Calculated properties

With DFT-r2SCAN, we obtain for rhombohedral ZrB (#166) a highest phonon energy of 94 meV.

Calculations on cubic Pt7Sb (#225) with DFT-r2SCAN yield a highest phonon energy of 22 meV.